DFT results

GaAuMn₆Nb₄ in P3̄m1 by r2SCAN meta-GGA → theoretical density 8.73 g/cm³, formation energy ΔEcp relative to the most competing phases 85 meV/atom, cohesive energy (E_coh) 4.40 eV/atom, D(EF) 0.86 per eV per atom
Rh₂YSi₂ in I4/mmm by r2SCAN meta-GGA → theoretical density 7.17 g/cm³, formation energy ΔEcp relative to the most competing phases -101 meV/atom, cohesive energy (E_coh) 6.06 eV/atom, D(EF) 0.44 per eV per atom
InMo2O4 in P-1 by r2SCAN+rVV10 → theoretical density 6.29 g/cm³, formation energy ΔEcp relative to the most competing phases 86 meV/atom, cohesive energy (E_coh) 5.49 eV/atom
InTe₂ in Cmce by r2SCAN+rVV10 → theoretical density 5.68 g/cm³, formation energy ΔEcp relative to the most competing phases 26 meV/atom, cohesive energy (E_coh) 2.88 eV/atom
amorphous Si12Se88 by r2SCAN+rVV10 (remark: a learned potential made the glass) → mass per unit volume 3.90 g/cm³
RuCu₃O₅ in P2₁/c by r2SCAN meta-GGA → theoretical density 6.65 g/cm³, formation energy ΔEcp relative to the most competing phases 104 meV/atom, cohesive energy (E_coh) 4.38 eV/atom
MnN (manganese mononitride) in F4̄3m by r2SCAN+rVV10 → theoretical density 5.27 g/cm³, cohesive energy (E_coh) 4.62 eV/atom, D(EF) 0.704 per eV per atom
Nb₂InO₄F₂ in I4₁/amd by r2SCAN meta-GGA → theoretical density 4.51 g/cm³, formation energy ΔEcp relative to the most competing phases 223 meV/atom, cohesive energy (E_coh) 5.68 eV/atom, D(EF) 0.30 per eV per atom
SnNiTm in Pnma by r2SCAN+rVV10 → theoretical density 9.98 g/cm³, formation energy ΔEcp relative to the most competing phases -47 meV/atom, D(EF) 0.48 per eV per atom
ScSbO₄ in P2/c by r2SCAN meta-GGA → theoretical density 5.48 g/cm³, formation energy ΔEcp relative to the most competing phases -87 meV/atom, cohesive energy (E_coh) 5.55 eV/atom
CuLaBa₃As₄ in P2/c by r2SCAN meta-GGA → theoretical density 5.34 g/cm³, formation energy ΔEcp relative to the most competing phases 45 meV/atom, cohesive energy (E_coh) 4.07 eV/atom
eta-Hf₃N₂ in R3̄m by r2SCAN meta-GGA → theoretical density 13.50 g/cm³, formation energy ΔEcp relative to the most competing phases -28 meV/atom, cohesive energy (E_coh) 7.34 eV/atom, D(EF) 0.25 per eV per atom
Pt₄Si in I4/m by r2SCAN meta-GGA → theoretical density 17.62 g/cm³, ⟨dNN⟩ 2.365 angstrom, unit-cell edge length a 5.825 angstrom, c lattice constant 4.491 angstrom, average nearest-neighbor distance at the 12-coordinate Si site 2.798 angstrom
Ti24CrAl7 in P-6m2 by r2SCAN meta-GGA → theoretical density 4.35 g/cm³, formation energy ΔEcp relative to the most competing phases 23 meV/atom, cohesive energy (E_coh) 4.64 eV/atom, D(EF) 0.56 per eV per atom
Zr2AuGa in P4/mmm by r2SCAN meta-GGA → theoretical density 9.81 g/cm³
MgZr(BO3)2 in R-3 by r2SCAN meta-GGA → theoretical density 3.91 g/cm³, formation energy ΔEcp relative to the most competing phases 16 meV/atom, cohesive energy (E_coh) 6.72 eV/atom